Computed values

Within r²SCAN+rVV10, triclinic Li₃AgZn₂In₂Al₂S₁₀ in P1 is found to have a unit cell volume of 417.0 Å³ and a number of atoms in the cell of 20.
orthorhombic WMo in Cmme was studied in GGA-PBEsol, where its volume of the unit cell equals 124.3 Å³ and its number of formula units Z equals 4.